DFT results

* LaMgAuP2 [P3m1], p-type carriers: HSE06 with spin–orbit coupling peak τ-scaled power factor σS²/τ at 300 K 5.8 ×10¹⁰ W/(m K² s), peak τ-scaled power factor σS²/τ at 600 K 16 ×10¹⁰ W/(m K² s), peak τ-scaled power factor σS²/τ at 900 K 28 ×10¹⁰ W/(m K² s)